First-principles data

At the r2SCAN+rVV10 level, Ca₂Ta₂O₇(110) covered by CaCN₂(011̄2) shows an ideal work of separation of 0.894 J/m^2, a shortest interatomic distance across the interface of 2.16 Å and an interfacial dipole of 0.0492 eV. At the DFT-r2SCAN level, a (1 1 0)-oriented surface of monoclinic Li₈Pb₃ (space group C2/m, no. 12) (12.1 Å thick layer) shows a ⟨dNN⟩ of 2.739 Å, a distance between the top and bottom atomic planes of the slab of 11.33 Å and a shortest interatomic distance of 2.624 Å. At the DFT-HSE06 level, a vacancy of O next to interstitial H in alpha-SnO (space group P4/nmm) (remark: the atom fills the vacancy) shows a binding energy Eb (EF at the VBM, > 0 is attractive) of 0.73 eV, a binding energy Eb (EF at midgap, > 0 is attractive) of 1.28 eV, a binding energy Eb (EF at the CBM, > 0 is attractive) of 1.28 eV and a binding energy Eb (neutral defects, > 0 is attractive) of 1.28 eV. According to DFT-r2SCAN, rhombohedral Li₄Ga (space group R3̄m, no. 166) has an interband imaginary permittivity ε″ at 0.5 eV of 26, an interband imaginary permittivity ε″ at 0.75 eV of 42, an interband imaginary permittivity ε″ at 1 eV of 49, an interband imaginary permittivity ε″ at 1.25 eV of 29, an interband imaginary permittivity ε″ at 1.5 eV of 14 and an interband imaginary permittivity ε″ at 2 eV of 5.1. At the a dielectric-dependent hybrid + SOC level, the β-Ga₁.₇₅Al₀.₂₅O₃/β-AlGaO₃ interface, pseudomorphic on β-AlGaO₃(010) shows a conduction-band edge of β-AlGaO3 above that of β-Ga1.75Al0.25O3 of 0.890 eV, a calculated band gap of β-Ga1.75Al0.25O3 of 5.470 eV and a calculated band gap of β-AlGaO₃ of 6.405 eV. According to r2SCAN+U, V2OF4 (space group C2/c) (at 300 K) has a cubic force at classical thermal amplitudes (% of harmonic) of 18, a four-phonon scattering as a percentage of all scattering of heat-carrying phonons of 5 and a coherence contribution to lattice thermal conductivity in percent of 5. At the vdW-DF3-opt2 level, the neutral Sc vacancy (VSc) (site 5 of 6) in monoclinic ordered Sc₀.₇₅In₀.₁₂₅Al₀.₁₂₅N (space group Cm, no. 8) (relative to the pure elements, supercell of 32 atoms) (remark: doubtful: it includes the strain energy of another functional's geometry) shows a formation enthalpy of 9.46 eV. According to DFT-PBEsol, tetragonal SrYRu₂Si₂ (space group P4mm, no. 99) has a B0 of 61 GPa. At the MACE-MPA-0 (machine-learned potential) level, hexagonal MnAl₂Sn (space group P6₃/mmc, no. 194) shows a lowest optical-branch frequency at the BZ center (negative for an imaginary mode) of 74.59 cm^-1. At the r2SCAN + SOC level, CB electrons in monoclinic ZrMoO₅ (space group C2/c, no. 15) shows a Seebeck coefficient at 300 K and a carrier concentration of 1e+18 cm⁻³ of -536 uV/K, a Seebeck coefficient at 300 K and a carrier concentration of 1e+19 cm⁻³ of -340 uV/K, a Seebeck coefficient at 300 K and a carrier concentration of 1e+20 cm⁻³ of -162 uV/K and a Seebeck coefficient at 300 K and a carrier concentration of 1e+21 cm⁻³ of -64 uV/K. At the rVV10 level, V2MoTe6 (space group C2/m) shows a mean atomic volume of 26.2 Å³ per atom. According to DFT-r2SCAN, CsK4GeO4(NH2) (space group C2) has a mean atomic volume of 17.1 Å³ per atom.